- AlZn2Mg4LiO8 [I4/mmm]: r2SCAN+U, scaled to measurement r²SCAN+U emission energy Eem of Mn²⁺ 1.60 eV